At the r²SCAN+U level, FeNb2O6 in Pbcn shows an energy above hull (E_hull) of 0.0 meV per atom and a crystallographic density D_x of 5.39 g/cm³.
According to r²SCAN, KSmHP3O10 in P-1, triclinic (remark: 4f levels left out) has an energy above hull (E_hull) of 0.0 meV per atom and a crystallographic density D_x of 3.48 g/cm³.
At the r²SCAN level, Na4PbS4 in P-42_1c, tetragonal shows an energy above hull (E_hull) of 9 meV per atom, an atomization energy per atom of 3.12 eV atom⁻¹, a crystallographic density D_x of 3.26 g/cm³ and a DFT+SOC formation energy of -0.997 eV atom⁻¹.
At the r²SCAN+U level, HgMn3O7 in R-3, rhombohedral shows an energy above hull (E_hull) of 24 meV per atom, a crystallographic density D_x of 5.90 g/cm³ and a DFT+SOC formation energy of -1.566 eV atom⁻¹.
According to r²SCAN+U, Zn3Al4Cr2O12 in C2/m, monoclinic has an energy above hull (E_hull) of 2 meV per atom and a crystallographic density D_x of 4.88 g/cm³.
According to r²SCAN+U+rVV10, Cs2KMn2Br7 in I4/mmm, tetragonal has an energy above hull (E_hull) of 43 meV per atom and a crystallographic density D_x of 4.06 g/cm³.
According to r²SCAN+rVV10, NaCdCl3 in R-3, rhombohedral has an energy above hull (E_hull) of 6 meV per atom, an atomization energy per atom of 2.99 eV atom⁻¹ and a crystallographic density D_x of 3.32 g/cm³.
According to r²SCAN, Na4Zr3S8 in R-3m, rhombohedral has an energy above hull (E_hull) of 59 meV per atom, an atomization energy per atom of 4.67 eV atom⁻¹ and a crystallographic density D_x of 2.92 g/cm³.